Calculated properties

| crystal | space group | theory | real part of the dielectric function at 633 nm | imaginary part of the dielectric function at 633 nm |
|---|---|---|---|---|
| Sr2Ag4InGe3 | P-4m2 | r2SCAN | -9.2 | 8.5 |